InGa4N4Sb in R3m
functional: DFT (PBEsol)
volume of the unit cell (hexagonal axes, Z = 3): 439.3 Å³